AgBaTe₃Y (Cmcm) / r2SCAN + SOC (remark: The undoped crystal's own electrons and holes change the coefficient by 10 μV/K or more up to 10¹⁸ per cm³ at 900 K, and the second set's often at heavier doping and lower temperature too. Those values hang on the gap, and on giving electrons and holes the same relaxation time. r2SCAN usually makes a gap too narrow. HSE06 gives these bands a gap of 1.09 eV) / ni(600 K) 1.1e+16 per cm³ / ni(900 K) 3.2e+17 per cm³